## a-SiTaYAlOx (Si:Ta:Y:Al = 67:17:10:6)
DFT (r2SCAN) results
remark: a learned potential made the glass
per-atom formation energy: -2.994 eV/atom

## a-TaSiScOx (Ta:Si:Sc = 40:36:24)
DFT (r2SCAN) results
remark: a learned potential made the glass
per-atom formation energy: -3.091 eV/atom

## a-SiYOx (Si:Y = 56:44)
DFT (r2SCAN) results
remark: a learned potential made the glass
per-atom formation energy: -3.301 eV/atom

## a-La-Si-O-N (cation ratio La:Si = 56:44, N/(N+O) = 0.3)
DFT (r2SCAN) results
remark: a learned potential made the glass
per-atom formation energy: -2.799 eV/atom